Computed values

When PbMgNiF6 in P-31c is calculated with r2SCAN+U, the formation energy is -2.89 eV per atom.
We ran r2SCAN on tetradymite-type Sb2Te2Se in R-3m and found that its formation energy is -0.20 eV per atom.
When NaO3 in #44 is calculated with r2SCAN, the elastic constant (C44) is 15.1 GPa, the elastic constant (C55) is 8.0 GPa and the elastic constant (C66) is 10.8 GPa.
We ran r2SCAN+rVV10 on Sm(IO3)3·2H2O in #2 (remark: 4f levels left out) and found that its energy above hull is 0.0 meV/atom, its density is 4.96 g/cm³ and its formation energy with spin-orbit coupling is -1.099 eV/atom.
When SnIn2AgBa in #107 is calculated with r2SCAN, the volume is 28.5 Å³ per atom.
We ran r2SCAN+SOC on Ni8Zn2Sn in C2/m and found that its spin magnetisation is 0.19 T.
When AgSr2N in #63 is calculated with r2SCAN, the bulk modulus is 44 GPa.
When AgAl3As2Te2 in P-4m2 is calculated with r2SCAN, the density is 4.64 g/cm³, the energy above competing phases is 34 meV/atom and the cohesive energy is 3.49 eV/atom.